Within DFT-PBE, B6N5P [Cm, monoclinic] is found to have a cell volume V (Z = 2) of 165.2 Å³ and a volume per atom of 6.884 Å³.
Mg2Rh intermetallic [P-3m1, trigonal] was studied in r2SCAN+rVV10, where its cell volume V equals 96.95 Å³ and its number of formula units Z equals 2.
TaRhPtZn intermetallic [I-4m2, tetragonal] was studied in PET-OMat-S (machine-learned potential), where its cell volume V equals 121.6 Å³, its number of atoms in the cell equals 8 and its volume per atom equals 15.21 Å³.
Within r2SCAN+rVV10, Tm4LuOsTe4 [P-1] is found to have a cell volume V of 552.8 Å³ and a number of formula units Z of 2.
Hf2Zr2Os2PdPtSb4 [R3m, rhombohedral] was studied in DFT-r2SCAN, where its cell volume V (hexagonal axes) equals 765.4 Å³ and its number of formula units Z equals 3.
Within PET-OMAD-S (machine-learned potential), B2 PdCu is found to have a cell volume V of 25.97 Å³ and a number of atoms in the cell of 2.
Within DFT-r2SCAN, NpAu2 intermetallic [P6/mmm, hexagonal] is found to have a cell volume V of 67.62 Å³, a number of atoms in the cell of 3 and a volume per atom of 22.54 Å³.
Ca2NH [P-3m1] was studied in DFT-PBEsol, where its cell volume V equals 63.18 Å³, its number of formula units Z equals 1 and its volume per atom equals 15.79 Å³.
Within MACE-MPA-0 (machine-learned potential), chromium tungsten oxide (CrWO4) [P-1, triclinic] is found to have a cell volume V (Z = 2) of 134.0 Å³ and a volume per atom of 11.16 Å³.
tantalum ruthenium silicide (Ta2RuSi2) [C2/m, monoclinic] was studied in DFT-r2SCAN, where its cell volume V (20 atoms) equals 299.3 Å³.
barium iron chromium oxide (Ba2Fe4Cr2O11) [C2, monoclinic] was studied in r2SCAN+U, where its cell volume V (Z = 4) equals 1073 Å³.
cesium silver carbide (CsAgC2) [P42/mmc, tetragonal] was studied in DFT-r2SCAN, where its cell volume V equals 242.1 Å³ and its number of formula units Z equals 2.
Within DFT-HSE06, Zn4In5RhV2O18 [C2/m, monoclinic] is found to have a cell volume V (60 atoms) of 694.2 Å³.
Within PET-MAD-S 1.6 (machine-learned potential), potassium lead chloride (K3Pb2Cl8) [P-1, triclinic] is found to have a cell volume V of 496.5 Å³, a number of formula units Z of 1 and a volume per atom of 38.19 Å³.
Tl2WO6 [P321] was studied in r2SCAN+rVV10, where its cell volume V equals 354.5 Å³ and its number of formula units Z equals 3.
zirconium zinc antimonide (ZrZn2Sb) [I-4m2, tetragonal] was studied in DFT-PBEsol, where its cell volume V equals 144.8 Å³ and its number of atoms in the cell equals 8.
Within r2SCANh, calcium phosphide (Ca5P3) [C2/m, monoclinic] is found to have a cell volume V (32 atoms) of 803.8 Å³.
Within DFT (LDA), wurtzite ZnS [P63mc] is found to have a cell volume V of 74.68 Å³ and a number of formula units Z of 2.
BaCu2Cd(CN)4 [P4/mmm, tetragonal] was studied in DFT-r2SCAN, where its cell volume V (Z = 1) equals 238.9 Å³.
PbSi2Ge3 [Cm, monoclinic] was studied in DFT-PBE, where its cell volume V (24 atoms) equals 606.4 Å³ and its volume per atom equals 25.27 Å³.
NiAs-type AlAs [P63/mmc, hexagonal] was studied in PET-MAD-S 1.6 (machine-learned potential), where its cell volume V (Z = 2) equals 72.86 Å³ and its volume per atom equals 18.22 Å³.
Within DFT-PBEsol, magnesium mercury zinc sulfide (MgHg2ZnS4) [I-42m, tetragonal] is found to have a cell volume V of 367.3 Å³ and a number of formula units Z of 2.
Within DFT-PBE, ThUOs2 intermetallic [R-3m, rhombohedral] is found to have a cell volume V (hexagonal axes, 12 atoms) of 268.6 Å³.
Within DFT-PBE, niobium titanium silicide (NbTi3Si4) [Pmmm, orthorhombic] is found to have a cell volume V of 119.7 Å³ and a number of atoms in the cell of 8.
Within DFT (LDA), GaGe3C3N [Pm, monoclinic] is found to have a cell volume V (8 atoms) of 92.20 Å³.
Within PET-OMAD-S (machine-learned potential), TiRu2AgAl2 intermetallic [Cmmm, orthorhombic] is found to have a cell volume V of 169.3 Å³ and a number of formula units Z of 2.
TiSiC2 [P63mc] was studied in DFT-PBEsol, where its cell volume V equals 92.42 Å³ and its number of formula units Z equals 2.
Hf3RhCo2Al3 [P-62m] was studied in r2SCAN+rVV10, where its cell volume V equals 140.7 Å³ and its number of formula units Z equals 1.
SnSeS [R3m, rhombohedral] was studied in HSE06+D3, where its cell volume V (hexagonal axes, Z = 3) equals 212.5 Å³ and its volume per atom equals 23.61 Å³.
lutetium cobalt chromium oxide (LuCo3Cr4O12) [Im-3, cubic] was studied in DFT-r2SCAN, where its cell volume V (Z = 2) equals 382.4 Å³.
Al5PAs4 [I-4] was studied in DFT-PBE, where its cell volume V equals 461.9 Å³, its number of formula units Z equals 2 and its volume per atom equals 23.09 Å³.
vanadium aluminum boride (V2AlB6) [P6/mmm, hexagonal] was studied in DFT-r2SCAN, where its cell volume V (9 atoms) equals 72.00 Å³ and its volume per atom equals 8.000 Å³.